We ran r2SCAN with HSE06 band edges on a native H interstitial in strontium hydroxide in Pnma (defect formation energy minimized over growth conditions) and found that its defect formation energy at mid-gap is 0.80 eV.
We ran r2SCAN+rVV10 with HSE06 band edges on an I substitutional on Te in SiAsTe3 in R-3 (defect formation energy minimized over growth conditions) (remark: further charges may be stable) and found that its defect formation energy at mid-gap is 1.32 eV.
When Cs vacancy in Cs2CdSn3Se8 in P212121 (site 4a at 0.25 0.88 0.05, in the growth that favours it most) is calculated with r2SCAN+rVV10 with HSE06 band edges (remark: further charges may be stable), the defect formation energy at mid-gap is 0.93 eV.
We ran r2SCAN with HSE06 band edges on a vacancy on the B sublattice in MgSi2B12 in Pnma (4c position, (x, y, z) = (0.35, 0.25, 0.35), growth chemical potentials minimizing the defect's E_form) and found that its defect formation energy at mid-gap is 3.37 eV.
When a N substitutional on S in AgZnPS4 in Pna21 (4a site at x = 0.11, y = 0.75, z = 0.33, growth conditions giving the lowest defect formation energy) is calculated with r2SCAN with HSE06 band edges (remark: further charges may be stable), the defect formation energy at mid-gap is 1.82 eV.
We ran r2SCAN with HSE06 band edges on Li on Sr's site in SrNH in Pnma (in the growth that favours it most) (remark: further charges may be stable) and found that its defect formation energy at mid-gap is 0.95 eV.
We ran r2SCAN+rVV10 with HSE06 band edges on a vacancy on the H sublattice in pentacene in P21 (2a site at x = 0.28, y = 0.11, z = 0.93, in equilibrium with the competing phases the host would decompose into) and found that its defect formation energy at mid-gap is 2.29 eV.
We ran r2SCAN with HSE06 band edges on a vacancy on the Se sublattice in Cu2HgSiSe2S2 in Fmm2 (defect formation energy minimized over growth conditions) and found that its defect formation energy at mid-gap is 1.12 eV.
We ran r2SCAN with HSE06 band edges on antisite Ge on the Zr sublattice in CaZrGeO5 in P-1 (1a site at x = 0, y = 0, z = 0, growth conditions giving the lowest defect formation energy) (remark: further charges may be stable) and found that its defect formation energy at mid-gap is 0.04 eV.
When a F substitutional on Te in ordered Cd0.25Zn0.75Te in P-43m (defect formation energy minimized over growth conditions) is calculated with r2SCAN+rVV10 with HSE06 band edges, the defect formation energy at mid-gap is 1.83 eV.
We ran r2SCAN with HSE06 band edges on interstitial H in NbO2 in P21/c (in the growth that favours it most) and found that its defect formation energy at mid-gap is 1.24 eV.
We ran r2SCAN with HSE06 band edges on interstitial H in Ba3Lu4O9 in R3 (in the growth that favours it most) and found that its defect formation energy at mid-gap is 0.96 eV.
We ran r2SCAN with HSE06 band edges on K on Ba's site in witherite (BaCO3) in Pnma (in the growth that favours it most) (remark: further charges may be stable) and found that its defect formation energy at mid-gap is -0.75 eV.
We ran r2SCAN with HSE06 band edges on a vacancy on the Ga sublattice in wurtz-stannite AgCd2GaS4 (defect formation energy minimized over growth conditions) (remark: further charges may be stable) and found that its defect formation energy at mid-gap is 2.50 eV.
We ran r2SCAN with HSE06 band edges on a vacancy on the Ba sublattice in BaCu2GeS4 in P3121 (defect formation energy minimized over growth conditions) (remark: further charges may be stable) and found that its defect formation energy at mid-gap is 1.07 eV.
When a Si substitutional on B in h-boron nitride (defect formation energy minimized over growth conditions) is calculated with r2SCAN+rVV10 with HSE06 band edges (remark: The perfect crystal gains by a distortion that a defect or a carrier set off in another calculation, so it is probably unstable at 0 K, and these numbers are for the undistorted form), the defect formation energy at mid-gap is 2.79 eV.
When a Fe substitutional on Mg in MgBeS2 in I-42d (defect formation energy minimized over growth conditions) is calculated with r2SCAN with HSE06 band edges (remark: further charges may be stable), the defect formation energy at mid-gap is 0.14 eV.
When N on S's site in ZrOS in P213 (in the growth that favours it most) is calculated with r2SCAN with HSE06 band edges, the defect formation energy at mid-gap is 2.27 eV.
When a vacancy on the O sublattice in hexagonal yttrium oxysulfide (defect formation energy minimized over growth conditions) is calculated with r2SCAN with HSE06 band edges, the defect formation energy at mid-gap is -0.65 eV.
When an O substitutional on P in ordered ZnSnAs1.5P0.5 in C2 (defect formation energy minimized over growth conditions) is calculated with r2SCAN+rVV10 with HSE06 band edges (remark: further charges may be stable), the defect formation energy at mid-gap is 2.04 eV.
We ran r2SCAN with HSE06 band edges on a native Sc interstitial in CaSc2S4 in Pnma (defect formation energy minimized over growth conditions) (remark: further charges may be stable) and found that its defect formation energy at mid-gap is 1.69 eV.
We ran r2SCAN with HSE06 band edges on a Mo substitutional on vanadium in sulvanite Cu3VS4 (defect formation energy minimized over growth conditions) (remark: further charges may be stable) and found that its defect formation energy at mid-gap is 0.37 eV.
We ran r2SCAN with HSE06 band edges on a vacancy on the Zr sublattice in BaZrN2 in P4/nmm (defect formation energy minimized over growth conditions) and found that its defect formation energy at mid-gap is 5.22 eV.
We ran r2SCAN with HSE06 band edges on an Al substitutional on Zn in Zn2WO4 in C2/c (defect formation energy minimized over growth conditions) and found that its defect formation energy at mid-gap is 2.07 eV.
When a La substitutional on Sr in strontium titanate in R-3c (defect formation energy minimized over growth conditions) is calculated with r2SCAN with HSE06 band edges (remark: By its imaginary polar vibration the perfect crystal would distort at 0 K, and these numbers are for the undistorted form), the defect formation energy at mid-gap is -1.56 eV.
When interstitial H in calcium magnesium metasilicate in C2/c (defect formation energy minimized over growth conditions) is calculated with r2SCAN with HSE06 band edges, the defect formation energy at mid-gap is 1.27 eV.
We ran r2SCAN+rVV10 with HSE06 band edges on an As substitutional on Ge in orthorhombic germanium selenide (defect formation energy minimized over growth conditions) and found that its defect formation energy at mid-gap is 0.99 eV.
We ran r2SCAN with HSE06 band edges on N on O's site in Al2Sn(BO3)2F2 in I41/amd (site 16h at 0 0.01 0.88, in the growth that favours it most) (remark: further charges may be stable) and found that its defect formation energy at mid-gap is 1.87 eV.
When a Li substitutional on Sr in SrCaMgSbAs in Cmc21 (defect formation energy minimized over growth conditions) is calculated with r2SCAN+rVV10 with HSE06 band edges, the defect formation energy at mid-gap is 1.56 eV.
We ran r2SCAN with HSE06 band edges on a vacancy on the Cl sublattice in Sr2(CN2)Cl2 in C2/m (defect formation energy minimized over growth conditions) and found that its defect formation energy at mid-gap is -0.33 eV.
When interstitial H in silver metagermanate in P212121 (μi fixed by the host's decomposition phases) is calculated with r2SCAN with HSE06 band edges, the defect formation energy at mid-gap is 0.65 eV.
When a vacancy on the Cl sublattice in GaTeCl in Pnnm (defect formation energy minimized over growth conditions) is calculated with r2SCAN+rVV10 with HSE06 band edges, the defect formation energy at mid-gap is 1.21 eV.